Calculated properties

HSE06 run on calcite (calcium carbonate), at 16 GPa finished: change in volume = -14.25 %
HSE06 run on rhombohedral ordered In0.75Ga0.25N (R-3m), at 2.5 GPa finished: change in volume = -1.134 %